r2SCAN with HSE06 band edges predicts that Mg_{Cu} in CuInHfS4 (space group Imma, orthorhombic) (under the most favorable growth conditions for the defect) (remark: further charges may be stable) has a defect formation energy ΔHD,q (q = +1, EF = EV) of -1.00 eV and a defect formation energy ΔHD,q (q = 0, EF = EV) of 0.28 eV.

r2SCAN with HSE06 band edges predicts that F_{O} in Sr2Al6O11 (space group Pnnm, orthorhombic) (Wyckoff site 8h, x = 0.18, y = 0.55, z = 0.16, growth conditions giving the lowest defect formation energy) (remark: further charges may be stable) has a defect formation energy ΔHD,q (q = +1, EF = EV) of -3.18 eV and a defect formation energy ΔHD,q (q = -1, EF = EV) of 8.29 eV.

r2SCAN with HSE06 band edges predicts that N_{O} in Sr5Ga6O14 (space group P2_1/c, monoclinic) (Wyck. 4e, frac. coords 0.34 0.24 0.64, defect's lowest-energy growth limit) has a defect formation energy ΔHD,q (q = +3, EF = EV) of -0.74 eV, a defect formation energy ΔHD,q (q = 0, EF = EV) of 2.11 eV and a defect formation energy ΔHD,q (q = -1, EF = EV) of 4.69 eV.

r2SCAN with HSE06 band edges predicts that Ge_{i} in Y4GeO8 (space group Pnma, orthorhombic) (under the most favorable growth conditions for the defect) (remark: further charges may be stable) has a defect formation energy ΔHD,q (q = +4, EF = EV) of -6.28 eV, a defect formation energy ΔHD,q (q = +3, EF = EV) of -3.75 eV, a defect formation energy ΔHD,q (q = +2, EF = EV) of -1.66 eV, a defect formation energy ΔHD,q (q = +1, EF = EV) of 1.34 eV and a defect formation energy ΔHD,q (q = 0, EF = EV) of 3.99 eV.

r2SCAN+rVV10 with HSE06 band edges gives Vac_{Hg} in Ag2HgI4 (space group P-42m, tetragonal) (assuming phase equilibrium with the bulk decomposition products) (remark: further charges may be stable) a defect formation energy ΔHD,q (q = 0, EF = EV) of 1.99 eV, a defect formation energy ΔHD,q (q = -1, EF = EV) of 2.27 eV and a defect formation energy ΔHD,q (q = -2, EF = EV) of 3.58 eV.

r2SCAN with HSE06 band edges predicts that As_{O} in sinoite (Si2ON2) (under the most favorable growth conditions for the defect) has a defect formation energy ΔHD,q (q = 0, EF = EV) of 2.96 eV and a defect formation energy ΔHD,q (q = -1, EF = EV) of 6.20 eV.

r2SCAN with HSE06 band edges predicts that interstitial Mg in BaMg(CO3)2 (space group R-3c) (in the growth that favours it most) (remark: further charges may be stable) has a defect formation energy ΔHD,q (q = +2, EF = EV) of -2.11 eV, a defect formation energy ΔHD,q (q = +1, EF = EV) of 1.58 eV and a defect formation energy ΔHD,q (q = 0, EF = EV) of 5.51 eV.

r2SCAN with HSE06 band edges predicts that Mg_{Ga} in ordered In0.125Ga0.875N (space group Cm, monoclinic) (Wyckoff position 2a at (0.09, 0, 0.67), chemical potentials set by the host's decomposition phases) (remark: further charges may be stable) has a defect formation energy ΔHD,q (q = 0, EF = EV) of 1.69 eV and a defect formation energy ΔHD,q (q = -1, EF = EV) of 1.89 eV.

r2SCAN with HSE06 band edges predicts that Ni_{Cd} in rock-salt CdS (under the most favorable growth conditions for the defect) has a defect formation energy ΔHD,q (q = +2, EF = EV) of -0.26 eV, a defect formation energy ΔHD,q (q = +1, EF = EV) of 0.00 eV, a defect formation energy ΔHD,q (q = 0, EF = EV) of 0.65 eV and a defect formation energy ΔHD,q (q = -1, EF = EV) of 2.58 eV.

r2SCAN with HSE06 band edges predicts that F_{O} in SrWON2 (space group P1, triclinic) (Wyckoff position 1a at (0.49, 0.0, 0.04), chemical potentials set by the host's decomposition phases) (remark: further charges may be stable) has a defect formation energy ΔHD,q (q = +1, EF = EV) of -0.98 eV and a defect formation energy ΔHD,q (q = -1, EF = EV) of 1.64 eV.

r2SCAN+rVV10 with HSE06 band edges predicts that S on Zn's site in Hg3ZnS4 (space group P-43m) (in the growth that favours it most) has a defect formation energy ΔHD,q (q = -2, EF = EV) of 4.10 eV.

r2SCAN with HSE06 band edges predicts that In_{i} in InSbO4 (space group P2_1/c, monoclinic) (under the most favorable growth conditions for the defect) (remark: further charges may be stable) has a defect formation energy ΔHD,q (q = +3, EF = EV) of -3.94 eV, a defect formation energy ΔHD,q (q = +2, EF = EV) of -1.41 eV and a defect formation energy ΔHD,q (q = 0, EF = EV) of 3.95 eV.

r2SCAN with HSE06 band edges predicts that Vac_{S} in Zn3SeS2 (space group Cc, monoclinic) (at (0.39, 0.25, 0.63) on Wyckoff site 4a, growth optimized to form this defect) (remark: further charges may be stable) has a defect formation energy ΔHD,q (q = +2, EF = EV) of -0.82 eV, a defect formation energy ΔHD,q (q = +1, EF = EV) of 1.10 eV, a defect formation energy ΔHD,q (q = 0, EF = EV) of 2.23 eV, a defect formation energy ΔHD,q (q = -1, EF = EV) of 4.75 eV, a defect formation energy ΔHD,q (q = -2, EF = EV) of 7.27 eV and a defect formation energy ΔHD,q (q = -3, EF = EV) of 11.23 eV.

r2SCAN with HSE06 band edges predicts that Mg_{Y} in Sr6Y2Al4O15 (space group C2, monoclinic) (under the most favorable growth conditions for the defect) has a defect formation energy ΔHD,q (q = +1, EF = EV) of 0.94 eV, a defect formation energy ΔHD,q (q = 0, EF = EV) of 1.12 eV and a defect formation energy ΔHD,q (q = -1, EF = EV) of 2.44 eV.

r2SCAN with HSE06 band edges gives Vac_{As} in CuPt-ordered GaAs0.5P0.5 (space group R3m, rhombohedral) (under the most favorable growth conditions for the defect) (remark: further charges may be stable) a defect formation energy ΔHD,q (q = -3, EF = EV) of 6.50 eV.

r2SCAN with HSE06 band edges gives H_{i} in BaAl(BO3)F2 (space group P-62c, hexagonal) (under the most favorable growth conditions for the defect) a defect formation energy ΔHD,q (q = +1, EF = EV) of -2.22 eV and a defect formation energy ΔHD,q (q = -1, EF = EV) of 7.48 eV.

r2SCAN with HSE06 band edges gives Vac_{Cu} in Cu2BeSnSe4 (space group I-4, tetragonal) (at (0, 0, 0) on Wyckoff site 2a, growth optimized to form this defect) a defect formation energy ΔHD,q (q = 0, EF = EV) of 0.75 eV and a defect formation energy ΔHD,q (q = -1, EF = EV) of 0.81 eV.

r2SCAN+rVV10 with HSE06 band edges gives F_{S} in Cu2CdSnTe2S2 (space group Fmm2, orthorhombic) (under the most favorable growth conditions for the defect) (remark: further charges may be stable) a defect formation energy ΔHD,q (q = +1, EF = EV) of 1.00 eV and a defect formation energy ΔHD,q (q = -1, EF = EV) of 1.59 eV.

r2SCAN with HSE06 band edges gives Cl_{O} in Ag2CO3 (space group P2_1/m, monoclinic) (Wyckoff position 2e at (0.97, 0.25, 0.96), chemical potentials fixed by the host's decomposition products) (remark: further charges may be stable) a defect formation energy ΔHD,q (q = 0, EF = EV) of 3.36 eV and a defect formation energy ΔHD,q (q = -1, EF = EV) of 5.58 eV.

r2SCAN with HSE06 band edges gives Ge on La's site in La3CuGeS7 (space group P63) (in the growth that favours it most) a defect formation energy ΔHD,q (q = +1, EF = EV) of 1.23 eV, a defect formation energy ΔHD,q (q = 0, EF = EV) of 1.71 eV and a defect formation energy ΔHD,q (q = -1, EF = EV) of 2.36 eV.

r2SCAN with HSE06 band edges gives Vac_{Si} in scheelite-type ZrSiO4 (under the most favorable growth conditions for the defect) (remark: further charges may be stable) a defect formation energy ΔHD,q (q = +4, EF = EV) of 3.61 eV, a defect formation energy ΔHD,q (q = +3, EF = EV) of 2.82 eV, a defect formation energy ΔHD,q (q = +2, EF = EV) of 3.45 eV, a defect formation energy ΔHD,q (q = +1, EF = EV) of 4.78 eV, a defect formation energy ΔHD,q (q = 0, EF = EV) of 6.63 eV and a defect formation energy ΔHD,q (q = -1, EF = EV) of 8.47 eV.

r2SCAN+rVV10 with HSE06 band edges predicts that P on Se's site in GeAsSe (space group C2/m) (in the growth that favours it most) has a defect formation energy ΔHD,q (q = +1, EF = EV) of 1.19 eV, a defect formation energy ΔHD,q (q = 0, EF = EV) of 0.85 eV and a defect formation energy ΔHD,q (q = -1, EF = EV) of 1.69 eV.

r2SCAN with HSE06 band edges gives F_{O} in ZnTi(BO3)2 (space group P2_1/c, monoclinic) (Wyck. 4e, frac. coords 0.06 0.67 0.9, defect's lowest-energy growth limit) (remark: further charges may be stable) a defect formation energy ΔHD,q (q = +1, EF = EV) of -2.84 eV and a defect formation energy ΔHD,q (q = 0, EF = EV) of 0.52 eV.

r2SCAN with HSE06 band edges gives N on As's site in skutterudite CoAs3 (space group Im-3) (in the growth that favours it most) a defect formation energy ΔHD,q (q = +1, EF = EV) of 4.26 eV and a defect formation energy ΔHD,q (q = 0, EF = EV) of 3.74 eV.